lanthanum platinum borocarbide (112) surface (space group I4/mmm), top layer B, then LaPt2C by r²SCAN → outer atoms move out from slab middle (B) -0.21 Å